Simulation summary

At the PET-OMAD-S (machine-learned potential) level, zircon-type lutetium orthovanadate (LuVO4) shows a linear CTE α_avg (300 K) of 0.703 ppm/°C, a thermodynamic Grüneisen parameter γ_th at 300 K of 0.091, a constant-pressure heat capacity at 300 K of 115.32 J/(mol K) and an entropy at 298.15 K of 134.82 J/(mol K). Experimentally, it has a linear thermal expansion coefficient of 6.34 10⁻⁶/K (zircon, 298 to 1273 K, average over axes, high-temperature XRD).

At the PBEsol, harmonic level, NaPd3Tl5 (P6/mmm) (element: Na, at: A) shows a ratio of upper to lower edge frequency of the lowest phonon band gap (PBEsol, 1 if no gap) of 1, an E_ZPE from PBEsol phonons of 15.8 meV per atom, a S_vib (298 K, PBEsol) of 462.6 J/(mol K), a harmonic C_v(298 K) from PBEsol of 220.5 J/(mol K), a phonon ω_min(A) from PBEsol (imaginary shown as negative) of 2 cm^-1 and a normalized first moment of the Na partial phonon DOS (PBEsol) of 88 cm^-1.